First-principles data

| Formula | Space group | Method | Energy width ΔE of the hyperbolic window [eV] | Mean imaginary dielectric constant ε₂ due to interband transitions at wavelengths of 800 to 2500 nm |
|---|---|---|---|---|
| Sn5Te6 | C2/m | r2SCAN+rVV10 | 0.00 | 19 |
| Ca3Ga3In | C2/m | r2SCAN meta-GGA | 0.00 | 26 |
| Mg3Ni2Y2 | Cmmm | r2SCAN meta-GGA | 0.00 | 42 |
| Mn2Fe4Al2C | P4/mmm | r2SCAN meta-GGA | 0.00 | 27 |
| Ga7Y2 | P-3m1 | r2SCAN meta-GGA | 0.00 | 62 |
| Hf4SSe5 | C2/m | r2SCAN meta-GGA | 0.75 | 3.5 |
| BaNi3Zn2 | P6/mmm | r2SCAN meta-GGA | 0.00 | 31 |
| Rh4Si4Sr3 | Immm | r2SCAN meta-GGA | 0.00 | 35 |
| Ca2Mg | Cmcm | r2SCAN meta-GGA | 0.00 | 26 |
| AlGa5In | P4/mmm | r2SCAN meta-GGA | 0.00 | 100 |
| Ag3AuMg4 | R-3m | r2SCAN meta-GGA | 0.00 | 19 |
| CaPd4Sc3 | R-3m | r2SCAN meta-GGA | 0.00 | 25 |